DFT results

Calculations on Al4PAs3 [Pmm2, orthorhombic] with GGA-PBEsol yield a cell volume V of 178.2 Å³, a number of formula units Z of 1 and a volume per atom of 22.27 Å³.
Calculations on MgBeSnPbAs4 [C2, monoclinic] with HSE yield a unit cell volume of 1212 Å³ and a number of atoms in the cell of 48.
With MACE-MPA-0 (machine-learned potential), we obtain for ScInO3 [R3c, rhombohedral] a cell volume V (hexagonal axes) of 378.7 Å³ and a number of formula units Z of 6.
With r2SCAN+rVV10, we obtain for Zr6AlGa2N3 [C2/m] a unit-cell volume (24 atoms) of 385.7 Å³.
With DFT-LDA, we obtain for InSnI2Br [Cm, monoclinic] (remark: doubtful: it relaxed to a cell whose proportions differ from the given one's by over 8%) a conventional cell volume (Z = 4) of 707.2 Å³ and a volume per atom of 35.36 Å³.
Calculations on AuPdZn2 [Fm-3m, cubic] with GGA-PBE yield a unit cell volume (16 atoms) of 244.7 Å³.
Calculations on LiCuO2 [C2/m, monoclinic] with r2SCAN+U yield a cell volume V (8 atoms) of 74.08 Å³.
Calculations on BTeF [Amm2] with rVV10 yield a volume of the conventional unit cell (6 atoms) of 141.8 Å³ and a volume per atom of 23.64 Å³.
With r²SCAN, we obtain for Fe5Al8 [I-43m] a volume of the conventional unit cell of 683.8 Å³ and a number of formula units Z of 4.
Calculations on Zn(IO3)(OH) [Cc, monoclinic] with r2SCAN+D4 yield a volume of the unit cell (28 atoms) of 390.6 Å³ and a volume per atom of 13.95 Å³.
With EAM (force field), we obtain for Zr3Al [Pm-3m, cubic] a unit cell volume (Z = 1) of 89.51 Å³.
Calculations on YbHg2 [P6/mmm, hexagonal] with r²SCAN yield a cell volume V (Z = 1) of 72.90 Å³.
Calculations on Cd6SSe5 [P3m1, trigonal] with PET-OMat-S+D3(BJ) (machine-learned potential) yield a cell volume V of 337.4 Å³ and a number of atoms in the cell of 12.
With MACE-MPA-0+D3(BJ) (machine-learned potential), we obtain for InSe [C2/m, monoclinic] a volume of the conventional unit cell of 695.9 Å³ and a number of formula units Z of 12.
With GGA-PBEsol, we obtain for MnGaNO [Pca21, orthorhombic] (remark: not the ground state) a volume of the unit cell of 195.1 Å³ and a number of formula units Z of 4.
Calculations on MgTaOs2 [P4/mmm, tetragonal] with r2SCAN+SOC yield a unit cell volume of 61.84 Å³ and a number of formula units Z of 1.
With r2SCAN+rVV10, we obtain for ZrRuCl8 [P-1, triclinic] a volume of the unit cell (Z = 2) of 520.0 Å³ and a volume per atom of 26.00 Å³.
Calculations on In3Ga2Al2P7 [R3m, rhombohedral] with GFN1-xTB (tight binding) yield a volume of the unit cell (hexagonal axes) of 987.6 Å³, a number of formula units Z of 3 and a volume per atom of 23.51 Å³.
Calculations on GaAl2Te3 [Cmc21, orthorhombic] with r2SCAN+D4 yield a unit cell volume of 1521 Å³ and a number of atoms in the cell of 48.
With r2SCAN+rVV10, we obtain for CuPtS2 [Pmmm] a cell volume (Z = 1) of 72.72 Å³.
With GGA-PBEsol, we obtain for AlB2-type NbB2 [P6/mmm, hexagonal] a conventional cell volume (Z = 1) of 27.34 Å³.
Calculations on LiNbO3-type PbNiO3 with HSE yield a volume of the unit cell (hexagonal axes) of 351.9 Å³ and a number of atoms in the cell of 30.
With GGA-PBE, we obtain for TaNbS5 [Pmn21, orthorhombic] a conventional cell volume of 451.5 Å³ and a number of atoms in the cell of 14.
With r²SCAN, we obtain for NaLi3GeO4 [I4/m, tetragonal] a conventional cell volume of 763.9 Å³ and a number of formula units Z of 8.